Simulation summary

Calculations on MgGeSb2 in I-42d with HSEsol yield a net magnetic moment of 0.00 μB per formula unit.

Calculations on CsLuUS5 in Cmcm with r²SCAN+rVV10 yield a net magnetic moment of 0.00 μB per formula unit.